Simulation summary

SCAN gives Ta2LuLaO8 (space group P2, monoclinic) a cell volume V (12 atoms) of 153.4 Å³.

HISS+SOC gives Al2InPAs2 (space group Immm, orthorhombic) a volume of the unit cell of 223.6 Å³ and a number of atoms in the cell of 12.